Formula & Space group & Method & Result \\
\hline
Ba₂ScO₃F & P4/nmm & HSEsol & cell volume V 226.7 Å³; number of atoms in the cell 14 \\
LuAu₃Te₃ & R3̄c & r2SCAN+rVV10 & cell volume V (hexagonal axes, 42 atoms) 1126 Å³; volume per atom 26.82 Å³ \\
SrAg₂F₄ & Cmmm & r²SCAN & cell volume V (Z = 2) 210.3 Å³ \\
NOCl (nitrosyl chloride) & Pnma & r2SCAN+D4 & cell volume V (12 atoms) 242.5 Å³ \\
Ba2FeUS5 & Cmc21 & r2SCAN+rVV10 & cell volume V 927.4 Å³; number of formula units Z 4; volume per atom 25.76 Å³ \\
SrAuP & P6̄m2 & HISS & cell volume V (9 atoms) 206.7 Å³; volume per atom 22.97 Å³ \\
Th₃N₄ (thorium(IV) nitride) & R3̄m & r²SCAN & cell volume V (hexagonal axes, 21 atoms) 357.2 Å³; volume per atom 17.01 Å³ \\
In₃GaSbAs₃ & R3m & PET-OMat-S (machine-learned potential) & cell volume V (hexagonal axes) 713.8 Å³; number of atoms in the cell 24 \\
CuAgTlAlS₄ & I4̄ & HSE & cell volume V (Z = 2) 348.9 Å³ \\
GeP₂ (germanium diphosphide) & Pa3̄ & DFT-LDA & cell volume V (Z = 4) 204.3 Å³ \\
CsCl-type LiPb & - & PBE+D3(BJ) & cell volume V 43.30 Å³; number of formula units Z 1 \\
Y₅InAl₂ & I4/mcm & r²SCAN & cell volume V 892.5 Å³; number of formula units Z 4; volume per atom 27.89 Å³ \\
In3GaN2As2 & Cm & SevenNet-l3i5 (machine-learned potential) & cell volume V (16 atoms) 325.4 Å³ \\
VCr₂C₂ & Cmcm & r²SCAN & cell volume V (Z = 4) 192.4 Å³ \\
TlBiCo₂Cl₈ & R3̄ & r2SCAN+U+rVV10 & cell volume V (hexagonal axes) 946.1 Å³; number of formula units Z 3; volume per atom 26.28 Å³ \\
CaLaIr4AsP3 & Imm2 & r²SCAN & cell volume V (40 atoms) 728.0 Å³ \\
Mg₇Ag₃ & C2/m & r²SCAN & cell volume V 392.0 Å³; number of atoms in the cell 20 \\
HfZr3Pt4Pd8 & I4/mmm & GAM & cell volume V (32 atoms) 534.3 Å³ \\
Ti₃Mo₁₃ & C2/m & r2SCAN+rVV10 & cell volume V (Z = 2) 495.7 Å³ \\
LiYb₂Fe₂N₃ & C2/c & r²SCAN & cell volume V (Z = 4) 410.9 Å³; volume per atom 12.84 Å³ \\
NbIr₄Zn₃ & C2/m & GGA-PBEsol & cell volume V 912.6 Å³; number of formula units Z 8 \\
BaSr4O5 & R-3m & r2SCAN+rVV10 & cell volume V (hexagonal axes) 531.9 Å³; number of atoms in the cell 30; volume per atom 17.73 Å³ \\
Bi₂SiO₅ (bismuth metasilicate) & Cmc2₁ & GGA-PBEsol & cell volume V 442.8 Å³; number of atoms in the cell 32 \\
NbMoN & Pmn2₁ & HSE & cell volume V (6 atoms) 75.10 Å³ \\